First-principles data

## Y3Mg7Ru (space group P63/mmc, no. 194), dilute Al impurity
r²SCAN results
remark: it replaces Mg
dissolution enthalpy under solute-saturated conditions: 0.61 eV
ΔV: -8.7 Å³ per solute atom

## L21 Co2FeAl, dilute Ir impurity
r²SCAN results
remark: it replaces Co
dissolution enthalpy under solute-saturated conditions: 0.43 eV
ΔV: 5.9 Å³ per solute atom
solute magnetic moment: 0.2 Bohr magnetons

## RuB2 (space group Pmmn), dilute O solute on B's site
r²SCAN results
dissolution enthalpy under solute-saturated conditions: 5.47 eV
ΔV: 3.6 Å³ per solute atom

## beta1-Cu3Al (space group Fm-3m, no. 225), dilute Ag impurity
r²SCAN results
remark: it replaces Cu
dissolution enthalpy under solute-saturated conditions: 0.56 eV
ΔV: 6.5 Å³ per solute atom

## Hf2Si (space group I4/mcm), dilute Ga solute
r²SCAN results
remark: it replaces Si
dissolution enthalpy under solute-saturated conditions: -0.03 eV
ΔV: 3.1 Å³ per solute atom

## C15 TaCo2 (space group Fd-3m, no. 227), dilute Si impurity
r²SCAN results
remark: it replaces Co
dissolution enthalpy under solute-saturated conditions: 0.16 eV
ΔV: 0.5 Å³ per solute atom

## Ta4N5 (space group I4/m), dilute Si solute
r²SCAN results
remark: it replaces Ta
dissolution enthalpy under solute-saturated conditions: 2.76 eV
ΔV: -4.6 Å³ per solute atom

## Ti3AlC (space group Pm-3m, no. 221), dilute Fe impurity
r²SCAN results
remark: it replaces Al
dissolution enthalpy under solute-saturated conditions: 0.75 eV
ΔV: -1.5 Å³ per solute atom
solute magnetic moment: 2.8 Bohr magnetons

## B2 nickel monoaluminide (space group Pm-3m, no. 221), dilute Fe impurity
r²SCAN results
remark: it replaces Ni
dissolution enthalpy under solute-saturated conditions: 0.20 eV
ΔV: 0.7 Å³ per solute atom
solute magnetic moment: 1.5 Bohr magnetons

## fct iron platinum, dilute Ba impurity
r²SCAN results
remark: it replaces Fe
dissolution enthalpy under solute-saturated conditions: 5.01 eV
ΔV: 21.6 Å³ per solute atom

## orthorhombic TiNiSi, dilute Sn impurity
r²SCAN results
remark: it replaces Si
dissolution enthalpy under solute-saturated conditions: 1.28 eV
ΔV: 10.4 Å³ per solute atom

## epsilon-AuSn2, dilute Pd impurity
r²SCAN results
remark: it replaces Au
dissolution enthalpy under solute-saturated conditions: 0.15 eV
ΔV: -5.7 Å³ per solute atom